PbCd₂F₆ (I4/mmm, #139) / PBE / unit cell volume 269.0 Å³ / number of formula units Z 2
CsKMgPb (Ama2, #40) / PBEsol / unit cell volume 690.9 Å³ / number of atoms in the cell 16
LiZrCoH₅ (Imm2, #44) / r²SCAN / unit cell volume 124.0 Å³ / number of formula units Z 2
Li5Sn2 (R-3m) / PBE / unit cell volume (hexagonal axes) 381.1 Å³ / number of formula units Z 3
Ni₂PdCuSn₄ (P2/m, #10) / PBEsol / unit cell volume 143.0 Å³ / number of atoms in the cell 8
Ge₂SiN₄ (Cc, #9) / PET-OMAD-S (machine-learned potential) / unit cell volume (Z = 4) 300.0 Å³
TiSnTe (P4/nmm, #129) / r²SCAN / unit cell volume (Z = 2) 134.8 Å³ / volume per atom 22.47 Å³
Mn₃FeAl₄ (I4/mmm, #139) / r²SCAN / unit cell volume 218.1 Å³ / number of formula units Z 2
Mo₂ZnC (R3m, #160) / r²SCAN / unit cell volume (hexagonal axes, Z = 3) 157.2 Å³
KSnTe₂ (I4/mcm, #140) / SevenNet-l3i5 (machine-learned potential) / unit cell volume 560.4 Å³ / number of formula units Z 4
wurtzite AlSb (P63mc) / PBE / unit cell volume (Z = 2) 121.0 Å³
MoAsF (R3m, #160) / MACE-MPA-0+D3(BJ) (machine-learned potential) / unit cell volume (hexagonal axes, Z = 3) 176.9 Å³ / volume per atom 19.66 Å³